First-principles data

crystal & symmetry & theory & result \\
\hline
rhombohedral zirconium titanium nitride ZrTiN$_2$ & R-3m & PBEsol & magnetic moment per formula unit 0.00 μB \\
hexagonal copper indium oxide Cu$_3$InO$_3$ & P6$_3$/mmc & r2SCAN & total magnetic moment 0.00 μB/formula unit \\
Tl2InTaS2 & R3m & r2SCAN+rVV10 & net moment 0.00 μB/formula unit \\
monoclinic tantalum tungsten sulfide TaWS$_4$ & Pm & r2SCAN+rVV10 & magnetic moment 0.00 μB per formula unit \\